Computed values

1. Ce6NbO12 (R-3): Boltzmann equation in r2SCAN (remark: without scattering by electrons or spins; metallic, and in good metals electrons carry most of the heat; the lattice part leaves out scattering by electrons, so may be too high) lattice thermal conductivity anisotropy ratio κ_max/κ_min at 300 K (BTE, r2SCAN) 1.21, lattice thermal conductivity along the least conductive direction at 300 K (BTE, r2SCAN) 4.67 W/(m·K), Tr(κL)/3 (r2SCAN, T = 300 K) 4.99 W/(m·K)